{"formula": "VNbO5", "sg": "P21/m, no. 11", "xc": "PBEsol", "unit cell volume (Z = 2) [Å³]": 181.4, "volume per atom [Å³]": 12.96}
{"formula": "SnAlBa", "sg": "P3m1, no. 156", "xc": "r2SCAN", "conventional cell volume (3 atoms) [Å³]": 97.71}
{"formula": "MnTaSi", "sg": "P-62m, no. 189", "xc": "r2SCAN", "conventional cell volume [Å³]": 126.4, "number of formula units Z": 3}
{"formula": "GaNiHf4", "sg": "P4/mcc, no. 124", "xc": "r2SCAN", "conventional cell volume (Z = 2) [Å³]": 224.7, "volume per atom [Å³]": 18.72}
{"formula": "PdPtTe2O6", "sg": "P-1", "xc": "LDA", "unit-cell volume [Å³]": 143.1, "number of atoms in the cell": 10, "volume per atom [Å³]": 14.31}
{"formula": "Cl6O4F8", "sg": "P-1, no. 2", "xc": "r2SCAN+rVV10", "unit cell volume [Å³]": 314.3, "number of atoms in the cell": 18}
{"formula": "wurtzite zinc telluride", "sg": "P63mc, no. 186", "xc": "PBE+D3(BJ)", "cell volume V [Å³]": 114.1, "number of atoms in the cell": 4, "volume per atom [Å³]": 28.54}
{"formula": "Bi3InZr5", "sg": "P63/mcm, no. 193", "xc": "r2SCAN+rVV10", "conventional cell volume [Å³]": 411.3, "number of formula units Z": 2, "volume per atom [Å³]": 22.85}
{"formula": "W2RuB12", "sg": "Immm", "xc": "SCAN", "unit cell volume [Å³]": 252.6, "number of atoms in the cell": 30, "volume per atom [Å³]": 8.420}
{"formula": "NbHf5B4", "sg": "P4/m, no. 83", "xc": "mBEEF", "unit cell volume [Å³]": 138.5, "number of formula units Z": 1, "volume per atom [Å³]": 13.85}
{"formula": "Ir2TiY", "sg": "P4/mmm, no. 123", "xc": "vdW-DF-cx", "unit-cell volume (4 atoms) [Å³]": 67.77}
{"formula": "MgHf3N4", "sg": "Pm-3m", "xc": "vdW-DF-cx", "unit cell volume [Å³]": 90.47, "number of atoms in the cell": 8, "volume per atom [Å³]": 11.31}
{"formula": "B2 ZnEr", "xc": "PBEsol", "unit cell volume [Å³]": 43.11, "number of formula units Z": 1}
{"formula": "TiSnPb2O6", "sg": "Amm2, no. 38", "xc": "SevenNet-0 (machine-learned potential)", "cell volume V [Å³]": 275.3, "number of atoms in the cell": 20, "volume per atom [Å³]": 13.77}
{"formula": "Au4Si", "sg": "I4/m, no. 87", "xc": "r2SCAN", "unit cell volume [Å³]": 172.6, "number of atoms in the cell": 10}
{"formula": "NbZrSr2O6", "sg": "C2/m, no. 12", "xc": "SOGGA11", "unit cell volume (Z = 2) [Å³]": 277.0}